[PBE+U] RbVFeF7 (space group Cmcm): unit cell volume (Z = 4) = 568.0 Å³
[r2SCAN+SOC] tetragonal BaCuGaGe2 (space group I-4m2, No. 119): unit cell volume (10 atoms) = 211.1 Å³
[SG4] Ti3Mo3C4N2 (space group P4mm): unit cell volume = 117.9 Å³, number of atoms in the cell = 12
[GGA-PBE] hexagonal Pr2Zn6Ge3 (space group P-62m, No. 189): unit cell volume (Z = 1) = 211.8 Å³